## hexagonal InCa₂ (P6̄2m)
DFT-r2SCAN results
volume of the conventional unit cell: 297.0 Å³
number of formula units Z: 3
volume per atom: 33.00 Å³

## Mg2GeSiSb4 (I-4)
r2SCAN+D3(BJ)-ATM results
unit cell volume: 486.4 Å³
number of formula units Z: 2
volume per atom: 30.40 Å³

## monoclinic GeZrO₄ (P2₁/m)
SevenNet-l3i5 (machine-learned potential) results
unit cell volume (12 atoms): 143.8 Å³
volume per atom: 11.98 Å³

## half-Heusler BiAuCa
r2SCAN+rVV10 results
conventional cell volume: 323.8 Å³
number of atoms in the cell: 12

## Ti5P3O (P63/mcm)
DFT-r2SCAN results
unit cell volume: 231.5 Å³
number of formula units Z: 2

## cubic Co₄Mn₂V₆C (Fd3̄m)
DFT-PBE results
cell volume (104 atoms): 1204 Å³

## orthorhombic PtK₂Se₂ (Immm)
DFT-r2SCAN results
conventional cell volume (10 atoms): 270.7 Å³

## trigonal AgTlSe₂ (P3̄1m)
DFT-HSE06 results
cell volume V (Z = 6): 676.6 Å³

## tetragonal HgAu₂SiSe₄ (I4̄2m)
vdW-DF2 results
unit-cell volume (Z = 2): 470.1 Å³

## tetragonal InRh₂Pu₂ (P4/mbm)
DFT-r2SCAN results
cell volume: 213.6 Å³
number of atoms in the cell: 10

## tetragonal NiNaAgF₄ (I4mm)
DFT-PBEsol results
conventional cell volume (14 atoms): 182.4 Å³
volume per atom: 13.03 Å³

## cubic InNi₄Lu (F4̄3m)
SevenNet-0 (machine-learned potential) results
volume of the unit cell (24 atoms): 340.6 Å³
volume per atom: 14.19 Å³

## hexagonal RhHfSi (P6̄2m)
DFT-PBE results
volume of the conventional unit cell (Z = 3): 142.4 Å³

## tetragonal AlInZrHf (P4mm)
PET-OMat-S (machine-learned potential) results
volume of the unit cell: 82.08 Å³
number of formula units Z: 1

## rhombohedral Mn₃CoLi₂O₈ (R3̄m)
MACE-MPA-0 (machine-learned potential) results
unit cell volume (hexagonal axes, 42 atoms): 427.4 Å³

## cubic Pb₃Mg₈Si (Pm3̄m)
DFT-PBEsol results
unit-cell volume: 300.3 Å³
number of formula units Z: 1

## triclinic Au₄Ni₄Y₅La (P1)
DFT-HSE06 results
cell volume V (14 atoms): 302.1 Å³

## monoclinic Ac₃H₃I₂ClBr₃ (Cm)
r2SCAN+D3(BJ) results
volume of the unit cell: 715.3 Å³
number of atoms in the cell: 24

## CaCl2 (P-3m1)
PET-OMat-S+D3(BJ) (machine-learned potential) results
unit cell volume (3 atoms): 82.32 Å³

## hexagonal Al₃Zr (P6₃/mmc)
DFT-r2SCAN results
volume of the unit cell (8 atoms): 137.5 Å³
volume per atom: 17.19 Å³

## cubic In₂Sc₆O (Fm3̄m)
r2SCAN+rVV10 results
unit cell volume: 716.8 Å³
number of atoms in the cell: 36

## rhombohedral Mg₂N (R3̄m)
rVV10 results
conventional cell volume (hexagonal axes): 140.3 Å³
number of formula units Z: 3

## orthorhombic Al₅AuMoNb (Pmm2)
PET-MAD-S 1.6 (machine-learned potential) results
volume of the unit cell (Z = 1): 124.1 Å³

## cubic RhTiLiGe (F4̄3m)
PET-OMAD-S (machine-learned potential) results
volume of the conventional unit cell (16 atoms): 214.9 Å³

## Ge3Bi2Se3Te3 (R3m)
rev-vdW-DF2 results
cell volume (hexagonal axes, 33 atoms): 935.6 Å³

## ScZrS3 (P-6c2)
DFT-PBEsol results
unit-cell volume (Z = 2): 210.4 Å³

## monoclinic IrSnTe (P2₁/c)
DFT-r2SCAN results
conventional cell volume (12 atoms): 273.4 Å³
volume per atom: 22.78 Å³

## orthorhombic Al₃Cu₂Ir (Cmmm)
DFT (LDA) results
unit cell volume: 152.8 Å³
number of formula units Z: 2

## hexagonal WC
DFT (LDA) results
volume of the unit cell (Z = 1): 20.26 Å³

## monoclinic Ba₂SeSI₂ (C2)
r2SCAN+SOC results
cell volume (Z = 2): 462.6 Å³

## tetragonal InSm₂Te (P4/mmm)
DFT-r2SCAN results
unit-cell volume: 114.4 Å³
number of formula units Z: 1

## Sr6Hg4Sn3Ge (C2)
PET-MAD-S 1.6 (machine-learned potential) results
unit cell volume: 893.9 Å³
number of atoms in the cell: 28